| formula | symmetry | case | functional | remark | formation energy with the Fermi level at midgap [eV] |
|---|---|---|---|---|---|
| Sr<sub>2</sub>NdTaO<sub>6</sub> | P2<sub>1</sub>/c | Ta vacancy (V<sub>Ta</sub>), at the chemical potential limit most favorable to the defect | r2SCAN with HSE06 band edges | - | 4.71 |
| SrCuAs | P63/mmc | Sr vacancy, in the growth that favours it most | r2SCAN with HSE06 band edges | - | 0.37 |
| monoclinic RbTaO3 | C2/m | Pm on Rb's site, site 4i at 0.34 0 0.26, in the growth that favours it most | r2SCAN with HSE06 band edges | further charges may be stable | -1.41 |
| SrSeO3 | P21/c | N on O's site, site 4e at 0.35 -0.06 0.77, in the growth that favours it most | r2SCAN+rVV10 with HSE06 band edges | further charges may be stable | 2.91 |